Simulation summary

Bi2SbGaSe6 (R3m, No. 160) | rVV10 | volume of the unit cell (hexagonal axes, Z = 3) 831.3 Å³ | volume per atom 27.71 Å³